Calculated properties

At the DFT (r2SCAN) level, AgMn(SeO$_{4}$)$_{2}$ (P-1) shows a distance to the next valence band of its spin of 0.63 eV.